r²SCAN predicts that CaPd$_2$Ge$_2$ (space group P4/nmm) has a Ca-site V$_{zz}$ of 0.74 ×10²¹ V/m², a (V$_{xx}$ − V$_{yy}$)/V$_{zz}$ at the Ca site of 0.00, a modulus of the calcium nuclear quadrupole coupling e²Qq/h of 0.728 MHz and a Ca NQR frequency ν$_{NQR}$ (highest line) of 0.156 MHz.